{"formula": "Al₃Ti₄", "sg": "I4/mmm, tetragonal", "case": "in the unit cell of V₄Al₃", "xc": "r2SCAN meta-GGA", "mean NN distance [Å]": 2.624, "average Ti-site bond length (9 nearest neighbors) [Å]": 2.672}
{"formula": "C24H32FeN2O10", "sg": "P-1", "xc": "HSE06 hybrid DFT", "calculated bandgap [eV]": 1.67}
{"formula": "Al₉IrSr", "sg": "P6₃/mmc, hexagonal", "xc": "r2SCAN meta-GGA", "elastic shear modulus [GPa]": 34.3, "modulus of elasticity in tension [GPa]": 90.1, "Poisson coefficient": 0.32, "mass per unit volume [g/cc]": 4.25, "bulk modulus (K) [GPa]": 77.9, "universal elastic anisotropy index": 1.5}
{"formula": "Ti₃FeMg₂N₆", "sg": "C2/m, monoclinic", "xc": "r2SCAN meta-GGA", "maximum local magnetic moment [μ_B]": 3.56, "saturation magnetic polarisation Js [T]": 0.00, "absolute value of the spin polarization at EF [%]": 0.00, "energy advantage of parallel spin alignment over the best alternative arrangement [meV per magnetic atom]": -6}
{"formula": "ZrTiVMn3", "sg": "P63mc", "case": "(11-20) surface, no spin", "xc": "DFT (PBEsol)", "surface energy per unit area [J/m²]": 2.90}
{"formula": "half-Heusler BiRhZr", "case": "free carriers (electrons)", "xc": "r2SCAN + SOC", "remark": "The undoped crystal's own electrons and holes change the coefficient by 10 μV/K or more up to 10¹⁸ per cm³ at 900 K, and the second set's often at heavier doping and lower temperature too. Those values hang on the gap, and on giving electrons and holes the same relaxation time. HSE06 gives these bands a gap of 1.25 eV", "thermopower at 600 K for a doping level of 1e+18 cm⁻³ [μV K⁻¹]": -760, "thermopower at 600 K for a doping level of 1e+19 cm⁻³ [μV K⁻¹]": -562, "thermopower at 600 K for a doping level of 1e+20 cm⁻³ [μV K⁻¹]": -365, "thermopower at 600 K for a doping level of 1e+21 cm⁻³ [μV K⁻¹]": -173}
{"formula": "Sn₃BaS₄", "sg": "Pm, monoclinic", "xc": "r2SCAN and r2SCAN+rVV10", "remark": "signs depend on the cell's orientation", "r33^ion [pm/V]": 8.90, "r62^ion [pm/V]": -3.86, "r23^ion [pm/V]": -4.17, "r42^ion [pm/V]": -1.56, "r11^ion [pm/V]": -1.45, "r31^ion [pm/V]": -2.23}
{"formula": "NbPdAs2", "sg": "Pnma", "xc": "r2SCAN meta-GGA", "NN Pd–As separation [Å]": 2.52, "NN Nb–As separation [Å]": 2.64}